DFT results

When orthorhombic Y2TiO5 [Pnma] is calculated with HSE06, the cell volume (32 atoms) is 426.2 Å³.

When the chromium hafnium tungsten nitride CrHfWN3 [P3m1] is calculated with r²SCAN, the conventional cell volume is 60.36 Å³ and the number of atoms in the cell is 6.

We ran PBEsol on the cesium copper vanadium sulfide CsCu2VS4 [Ama2] and found that its conventional cell volume is 741.0 Å³, its number of atoms in the cell is 32 and its volume per atom is 23.16 Å³.

We ran PBEsol on zinc-blende ZnS [F-43m] and found that its volume of the unit cell (8 atoms) is 153.9 Å³.

We ran PET-OMAD-S (machine-learned potential) on the hafnium titanium oxide Hf3TiO8 [I-42m] and found that its conventional cell volume is 256.4 Å³ and its number of atoms in the cell is 24.

We ran MACE-MPA-0 (machine-learned potential) on Al1 Ge1 La1 O6 Ti1 [F-43m] and found that its cell volume is 452.9 Å³ and its number of formula units Z is 4.

We ran r2SCAN+rVV10 on Bi1 Sb3 Te6 [P21/m] and found that its unit-cell volume (Z = 2) is 694.6 Å³.

When Cu2 Mg1 Se2 Si1 Te2 [Fmm2] is calculated with r²SCAN, the volume of the unit cell (Z = 4) is 791.0 Å³.

We ran PBEsol on MoP2 (molybdenum diphosphide) [C2/m] and found that its unit-cell volume (12 atoms) is 171.8 Å³ and its volume per atom is 14.31 Å³.

When the copper thallium aluminum telluride Cu2TlAlTe4 [I-42m] is calculated with r2SCAN+D3(BJ)-ATM, the unit-cell volume (16 atoms) is 463.1 Å³ and the volume per atom is 28.94 Å³.

When the V-Co-Zn-Cu compound V4Co4Zn3Cu [I4mm] is calculated with PBEsol, the unit cell volume (24 atoms) is 283.3 Å³.

We ran MACE-MPA-0 (machine-learned potential) on the Sc-Zr-Cu compound ScZrCu2 [P4mm] and found that its conventional cell volume (Z = 1) is 69.56 Å³.